At the SevenNet-0+D3(BJ) (machine-learned potential) level, BaSiSe3 (C2/m) shows a unit cell volume of 571.8 Å³, a number of formula units Z of 4 and a volume per atom of 28.59 Å³.
At the SCAN+rVV10 level, SnSeS (P2/m, #10) shows a cell volume V of 151.2 Å³ and a number of formula units Z of 2.
According to DFT (r2SCAN), Ta2WRe (Fm-3m) has a cell volume (16 atoms) of 263.5 Å³.
According to DFT (PBE), geikielite (MgTiO<sub>3</sub>) (R-3, #148) has a volume of the unit cell (hexagonal axes, Z = 6) of 315.6 Å³.
According to DFT (r2SCAN), the La-Co-Ga compound LaCo<sub>2</sub>Ga (Pmma, #51) has a unit-cell volume (8 atoms) of 146.6 Å³.
At the PET-OMat-S (machine-learned potential) level, the Zn-In compound ZnIn<sub>2</sub> (Fm-3m, #225) shows a conventional cell volume (12 atoms) of 296.7 Å³.
According to DFT (r2SCAN), Ir2Si3 (P21/m) has a unit cell volume of 145.3 Å³ and a number of formula units Z of 2.
According to r2SCAN+rVV10, Ca6HfSe8 (Fm-3m) has a cell volume V (Z = 4) of 1606 Å³.
At the DFT (r2SCAN) level, the Hf-Ta-W compound Hf<sub>2</sub>Ta<sub>5</sub>W<sub>6</sub> (R-3m, #166) shows a unit cell volume (hexagonal axes, 39 atoms) of 705.9 Å³ and a volume per atom of 18.10 Å³.
At the GFN1-xTB (tight binding) level, Mo<sub>2</sub>SSe<sub>3</sub> (P-3m1, #164) (remark: doubtful: it relaxed to a cell whose proportions differ from the given one's by over 8%) shows a cell volume V (12 atoms) of 236.2 Å³.
According to rev-vdW-DF2, B<sub>4</sub>P<sub>2</sub>AsSb (P-4m2, #115) has a unit cell volume (Z = 1) of 110.7 Å³.
At the r2SCAN+SOC level, the Ta-Au-Zn compound TaAuZn<sub>4</sub> (P6/mmm, #191) shows a cell volume (Z = 1) of 90.63 Å³.
According to DFT (r2SCAN), the Mg-Co-Sn compound Mg<sub>14</sub>CoSn (P-6m2, #187) has a volume of the conventional unit cell (Z = 1) of 343.2 Å³.
At the r2SCAN+rVV10 level, BiCmBr<sub>6</sub> (R-3, #148) shows a unit cell volume (hexagonal axes, 24 atoms) of 883.2 Å³.
According to DFT (r2SCAN), the Mn-Ru-Cu compound Mn<sub>2</sub>RuCu (P4/mmm, #123) has a volume of the conventional unit cell (Z = 1) of 52.72 Å³ and a volume per atom of 13.18 Å³.
At the DFT (PBEsol) level, the Ta-Mo compound TaMo<sub>2</sub> (I4/mmm, #139) shows a cell volume of 96.04 Å³ and a number of formula units Z of 2.
According to DFT (PBEsol), MgZnSSe (R3m, #160) has a unit cell volume (hexagonal axes, 48 atoms) of 1078 Å³ and a volume per atom of 22.47 Å³.
According to vdW-DF-cx, tetragonal BiOI has a unit cell volume of 145.4 Å³ and a number of atoms in the cell of 6.
According to DFT-LDA, ε-Ti2N (P42/mnm) has a conventional cell volume (6 atoms) of 70.53 Å³.
At the DFT (r2SCAN) level, Li<sub>2</sub>AuGe (lithium gold germanide) (F-43m, #216) shows a volume of the unit cell (16 atoms) of 235.8 Å³ and a volume per atom of 14.74 Å³.
At the DFT (r2SCAN) level, SrTa<sub>2</sub>Si<sub>2</sub>C (P4/mmm, #123) shows a unit-cell volume of 107.0 Å³ and a number of formula units Z of 1.
According to DFT-LDA, 1T-TaSe2 (P-3m1) has a volume of the unit cell of 60.90 Å³, a number of atoms in the cell of 3 and a volume per atom of 20.30 Å³.
According to r2SCAN+SOC, the Ba-Sr-Ca compound Ba<sub>2</sub>SrCa (Cmm2, #35) has a cell volume V of 454.2 Å³, a number of formula units Z of 2 and a volume per atom of 56.77 Å³.
According to hybrid DFT (HSE06), the Sr-In compound SrIn<sub>4</sub> (I4/mmm, #139) has a unit cell volume of 295.3 Å³ and a number of atoms in the cell of 10.
According to vdW-DF3-opt2, BiS<sub>2</sub> (bismuth sulfide) (C2/m, #12) has a cell volume V (24 atoms) of 570.5 Å³.
According to GFN1-xTB (tight binding), SiC (P-6m2, #187) has a unit cell volume of 63.87 Å³ and a number of formula units Z of 2.
At the DFT (r2SCAN) level, V2W2C3 (C2/m) shows a cell volume (Z = 2) of 148.0 Å³.
At the DFT (r2SCAN) level, GeTe<sub>3</sub> (P4/mmm, #123) shows a unit cell volume (4 atoms) of 119.8 Å³.
According to DFT (PBEsol), LaAlNb2O8 (P2) has a unit-cell volume of 143.3 Å³ and a number of atoms in the cell of 12.
According to DFT (PBEsol), MoWSi<sub>4</sub> (molybdenum tungsten silicide) (Cmmm, #65) has a unit cell volume (12 atoms) of 160.0 Å³.
According to DFT-LDA, CO2 (Pbcn) has a volume of the conventional unit cell of 149.4 Å³ and a number of formula units Z of 4.
According to DFT (PBEsol), TiHfCO (R3m, #160) has a unit cell volume (hexagonal axes, Z = 3) of 131.0 Å³.